First-principles data

Task: estimate the DFT (r2SCAN) result for ThAl3 (P6_3/mmc).
Answer: states at Fermi level with spin-orbit coupling 0.55 per eV per atom

Task: estimate the DFT (r2SCAN) result for NbCo4Pt (F-43m).
Answer: states at Fermi level with spin-orbit coupling 0.98 per eV per atom and cohesive energy with spin-orbit coupling 5.21 eV/atom

Q: What does DFT (r2SCAN) give for LaNi2Bi2 (P4/nmm)?
A: The states at Fermi level with spin-orbit coupling is 0.45 per eV per atom.

Task: estimate the DFT (r2SCAN) result for VRhPt2 (P4/mmm).
Answer: states at Fermi level with spin-orbit coupling 0.97 per eV per atom and cohesive energy with spin-orbit coupling 5.54 eV/atom

Task: estimate the DFT (r2SCAN) result for ZrTa5Nb4 (P4/mmm).
Answer: states at Fermi level with spin-orbit coupling 1.30 per eV per atom and cohesive energy with spin-orbit coupling 6.81 eV/atom

Task: estimate the DFT (r2SCAN) result for PtSn2 (Pnnm).
Answer: states at Fermi level with spin-orbit coupling 0.52 per eV per atom

Q: What does DFT (r2SCAN) give for Sr6Sn5N2 (Pmmn)?
A: The states at Fermi level with spin-orbit coupling is 0.13 per eV per atom.